DFT results

PBE run on PbSnC2 (space group P3m1) finished: unit cell volume = 140.5 Å³, number of atoms in the cell = 8
vdW-DF-cx run on CuMnO2 (space group P-1) finished: unit cell volume = 44.57 Å³, number of formula units Z = 1
PBE run on AlIn2GaN4 (space group Cm) finished: volume of the unit cell = 215.6 Å³, number of atoms in the cell = 16
WC run on Li2ZrO3 (space group Cmmm) finished: cell volume V = 129.8 Å³, number of atoms in the cell = 12